## InAl₂PSb₂ (space group No. 8)
DFT (LDA) results
volume of the conventional unit cell: 325.3 Å³
number of atoms in the cell: 12
volume per atom: 27.11 Å³

## TaMn2 (space group P63/mmc)
r2SCAN+rVV10 results
cell volume (12 atoms): 168.2 Å³

## WMo₂S₆ (space group No. 63)
HSE06+D3 results
cell volume: 600.8 Å³
number of atoms in the cell: 36

## Hg8S6TeSe (space group Pm)
hybrid DFT (HSE06) results
cell volume V: 438.8 Å³
number of atoms in the cell: 16